Within r2SCAN+rVV10, CH5N5O (space group Fdd2) is found to have an electrons per atom (filled shells, N 2p) of 3.6 and a band centre from the valence band top (filled shells, N 2p) of -5.45 eV. ordered TlI₀.₇₅Br₀.₂₅ (space group P2/c, No. 13) was studied in r2SCAN+rVV10, where its electrons per atom (filled shells, Tl 6s) equals 2.0, its band centre from the valence band top (filled shells, Tl 6s) equals -4.21 eV, its electrons per atom (filled shells, Tl 6p) equals 0.9, its electrons per atom (filled shells, I 5p) equals 5.2, its band centre from the valence band top (filled shells, I 5p) equals -1.73 eV and its electrons per atom (filled shells, Br 4p) equals 5.4. Within r2SCAN, Gd2TcGa6 (space group Fm-3m) is found to have an electrons per atom (filled shells, Ga 4s) of 1.0, a band centre from the Fermi level (filled shells, Ga 4s) of -6.56 eV, an electrons per atom (filled shells, Ga 4p) of 2.1 and a band centre from the Fermi level (filled shells, Ga 4p) of -3.32 eV. Sc₆PdSe₃S₂ (space group C2/m, No. 12) was studied in r2SCAN, where its electrons per atom (filled shells, S 3p) equals 4.8 and its band centre from the Fermi level (filled shells, S 3p) equals -5.64 eV.